1. BaLaNiTe3 (space group Cmcm): r2SCAN with spin–orbit coupling nickel orbital moment m_orb for S ∥ c 0.029 μB, m_orb(Ni) for M ∥ [1 0 0] 0.017 μB
2. Rh-Zn-Al compound Rh₄Zn₃Al (space group Im3̄m, No. 229): PBEsol e-ph-limited resistivity at 300 K, minimised over current direction 4.74 μΩ-cm, electrical resistivity anisotropy ratio (max/min) 1.00, ρph(77 K) from Ziman's resistivity formula 0.75 μΩ-cm, phonon-limited (1/ρ)(dρ/dT) at T = 300 K 0.362 % per K, electron momentum relaxation time at 300 K (Drude model) 27.9 fs, Drude plasma frequency ωp from PBEsol 6.08 eV
3. BaAg2SiTeS3 (space group Cm): r2SCAN+rVV10 effective mass of electrons 0.24 mₑ
4. Cs₂NiP₂S₆ (space group P2₁/c, No. 14), T = 300 K: r2SCAN+rVV10 median group velocity of heat-carrying phonons along the direction of lowest thermal conductivity 1.3 km s⁻¹, median lifetime of the phonons responsible for heat conduction along the hardest heat-flow direction 13 ps
5. Tb₄Co₂C₃ (terbium cobalt carbide) (space group P2/m, No. 10): r2SCAN Tb 5d contribution to N(EF) in states per eV per Tb atom 0.43, Co 3d contribution to N(EF) in states per eV per Co atom 0.42, C 2p contribution to N(EF) in states per eV per C atom 0.086
6. La₂Pd₂O₅ (lanthanum palladium oxide) (space group P4₂/m, No. 84), Mg_La: HSE06 (remark: further charges may be stable) charge-state transition level (0/-1) referenced to the VBM 0.49 eV, charge-state transition level (0/-1) under the CBM 2.39 eV
7. NiTiTe₂ (nickel titanium telluride) (space group Pmna, No. 53): r2SCAN+rVV10 Te 5p electron count per atom (filled states) 4.4, tellurium 5p band centre (filled states only, Fermi level at zero) -3.38 eV
8. aluminum arsenide, diffusion of interstitial lithium, singly positive: HSE06 energy barrier for three-dimensional migration 0.67 eV
9. inverse spinel magnesium orthostannate (space group Imma, No. 74), Hᵢ: DD-RSH-CAM (remark: further charges may be stable) charge-state transition level (+1/-1) referenced to the VBM 5.87 eV, charge-state transition level (+1/-1) under the CBM 0.34 eV
10. InBi4Se7 (space group P-3m1), neutral In interstitial, 36-atom cell: HSE12s N(E) within ~0.4 eV of EF 0.238 states/eV per atom
11. Rb2TiSeS2 (space group Cmcm): r2SCAN+rVV10 magnitude of the S quadrupole coupling constant 3.25 MHz, highest ν_NQR(S) 1.81 MHz
12. (100)-oriented Y₃GeC surface (space group Cmcm, No. 63), d_slab = 3.7 Å: r2SCAN+SOC (remark: doubtful: the cells may differ in a second way, such as a distortion that only some of them made, so their differences needn't come from the stated change) E_surf 1.01 J/m2